Computed values

La2Ni2Te in R-3m, rhombohedral
functional: DFT-r2SCAN
net magnetic moment: 0.00 μB per atom